First-principles data

Formula & Symmetry & Case & Method & Work function [eV] \\
\hline
Sc5NiCu4 & P4/mmm & (100) surface, ending in 5 Sc over NiCu4 & r²SCAN & 3.43 \\